crystal, space group, method, result
osmium sesquisilicide, Pbcn, BLYP, unit cell volume (40 atoms) 596.4 Å³
pentavanadium octasulfide, P63/mmc, r²SCAN, unit cell volume 426.9 Å³; number of formula units Z 2
TaWB2, Pnma, GGA-PBE, unit cell volume (16 atoms) 174.2 Å³
TiTa2Mo6, P-31m, LDA, unit cell volume (Z = 1) 138.7 Å³
LaYGe3, Pmma, r²SCAN, unit cell volume 241.3 Å³; number of atoms in the cell 10
MgSn3Zn2O6, Pm, MACE-MPA-0+D3(BJ) (machine-learned potential), unit cell volume 182.1 Å³; number of atoms in the cell 12
RhPt2Zn, P4/mmm, HSE12s, unit cell volume 57.07 Å³; number of atoms in the cell 4; volume per atom 14.27 Å³
BaSi2, I41/amd, GGA-PBEsol, unit cell volume 294.7 Å³; number of atoms in the cell 12; volume per atom 24.56 Å³
LaYO3, P3m1, HSE06, unit cell volume 74.65 Å³; number of formula units Z 1; volume per atom 14.93 Å³
AgAlP2Se6, P2/c, r2SCAN+rVV10, unit cell volume (Z = 2) 472.8 Å³; volume per atom 23.64 Å³
α-magnesium hydride, P42/mnm, HSE06, unit cell volume (6 atoms) 60.36 Å³; volume per atom 10.06 Å³
Na3LuCl6, R-3, r²SCAN, unit cell volume (hexagonal axes) 775.4 Å³; number of formula units Z 3; volume per atom 25.85 Å³
NaBiTe2, I41/amd, MACE-MPA-0 (machine-learned potential), unit cell volume (Z = 4) 529.6 Å³
TiMo5Al2C4, P3m1, r²SCAN, unit cell volume (Z = 1) 148.7 Å³; volume per atom 12.39 Å³
CsInMo2O8, P-3m1, SevenNet-0 (machine-learned potential), unit cell volume 258.1 Å³; number of atoms in the cell 12; volume per atom 21.51 Å³
V2Sb, I4/mmm, rSCAN, unit cell volume (Z = 2) 93.67 Å³
Y4AuZn, P4/mmm, r²SCAN, unit cell volume (Z = 1) 161.3 Å³; volume per atom 26.88 Å³
Rb2ZrBr3Cl3, Fmm2, MS1, unit cell volume 1226 Å³; number of atoms in the cell 36
Ga6AlInAs6Sb2, Pm, GGA-PBEsol, unit cell volume 397.6 Å³; number of formula units Z 1; volume per atom 24.85 Å³
ordered Sn0.125Si0.375Ge0.5, R3m, GFN1-xTB (tight binding), "unit cell volume (hexagonal axes, 24 atoms) 581.5 Å³; volume per atom 24.23 Å³"
La4SiSbSe2, Imma, GGA-PBEsol, unit cell volume 936.5 Å³; number of atoms in the cell 32
spinel Y2CdSe4, Fd-3m, GGA-PBE, unit cell volume 1644 Å³; number of atoms in the cell 56; volume per atom 29.35 Å³
Ca2TaO4, I4/mmm, GGA-PBEsol, unit cell volume (14 atoms) 186.5 Å³
WMo7N8, P3m1, GGA-PBE, unit cell volume 162.5 Å³; number of formula units Z 1; volume per atom 10.16 Å³